Computed values

Be₃SrO₄ (space group P6̄2c, No. 190) by DD-r2SCANH with spin-orbit coupling => excess of the least direct gap over the band gap by DD-r2SCANH 0.00 eV
MgCdZn2Te4 (space group I-42m) by DD-r2SCANH with spin-orbit coupling => excess of the least direct gap over the band gap by DD-r2SCANH 0.00 eV
ZnCdHg₂S₄ (space group I4̄2m, No. 121) by DD-r2SCANH with spin-orbit coupling => excess of the least direct gap over the band gap by DD-r2SCANH 0.00 eV
RhTa9O24 (space group P1) by DD-r2SCANH with spin-orbit coupling => excess of the least direct gap over the band gap by DD-r2SCANH 0.02 eV